According to r2SCAN+U, Sr4Mg3BeCo4P8O32 (P1, no. 1) has a unit cell volume (52 atoms) of 607.9 Å³.

According to r2SCAN meta-GGA, Sn2Os (I4/mcm, no. 140) has a unit cell volume of 238.0 Å³ and a number of atoms in the cell of 12.

According to DFT (PBEsol), L12 Ga3Sc (Pm-3m, no. 221) has a unit cell volume of 66.61 Å³ and a number of formula units Z of 1.

According to r2SCAN meta-GGA, Au3AgNp2Ge4 (P-4m2, no. 115) has a unit cell volume of 201.9 Å³ and a number of atoms in the cell of 10.

According to PET-OMat-S+D3(BJ) (machine-learned potential), tin tetrachloride (SnCl4) (C2/c, no. 15) has a unit cell volume (20 atoms) of 546.9 Å³.

At the r2SCAN meta-GGA level, Hf2CSb (R-3m, no. 166) shows a unit cell volume (hexagonal axes, Z = 3) of 211.2 Å³ and a volume per atom of 17.60 Å³.

At the HSEsol level, C15 Pt2Pr shows a unit cell volume of 457.2 Å³, a number of formula units Z of 8 and a volume per atom of 19.05 Å³.

At the vdW-DF-cx level, cubic cesium hexabromostannate shows a unit cell volume of 1258 Å³, a number of atoms in the cell of 36 and a volume per atom of 34.94 Å³.